BaPdAs (#187)
functional: DFT-r2SCAN
square root of the mean-square Fermi velocity: 0.63 ×10⁶ m/s
Allen–Dynes logarithmically averaged phonon energy: 10 meV
coupling-weighted RMS phonon energy: 12 meV
λ⟨ω²⟩: 77 meV²
phonon energy ħω where cumulative λ(ω) reaches λ/2: 9.7 meV
high-energy cut-off of the phonon spectrum: 25 meV

AgZnAl2 (R-3m)
functional: DFT-r2SCAN
square root of the mean-square Fermi velocity: 1.15 ×10⁶ m/s
Allen–Dynes logarithmically averaged phonon energy: 16 meV
coupling-weighted RMS phonon energy: 22 meV
λ⟨ω²⟩: 190 meV²
phonon energy ħω where cumulative λ(ω) reaches λ/2: 17 meV
high-energy cut-off of the phonon spectrum: 37 meV

DyMg (Pm-3m)
functional: DFT-r2SCAN
square root of the mean-square Fermi velocity: 0.37 ×10⁶ m/s
Allen–Dynes logarithmically averaged phonon energy: 10 meV
coupling-weighted RMS phonon energy: 16 meV
λ⟨ω²⟩: 130 meV²
phonon energy ħω where cumulative λ(ω) reaches λ/2: 8.7 meV
high-energy cut-off of the phonon spectrum: 28 meV

Sr2Sn2AsP (#99)
functional: PBEsol with spin–orbit coupling
square root of the mean-square Fermi velocity: 0.79 ×10⁶ m/s
Allen–Dynes logarithmically averaged phonon energy: 8.8 meV
coupling-weighted RMS phonon energy: 12 meV
λ⟨ω²⟩: 66 meV²
phonon energy ħω where cumulative λ(ω) reaches λ/2: 8.5 meV
high-energy cut-off of the phonon spectrum: 41 meV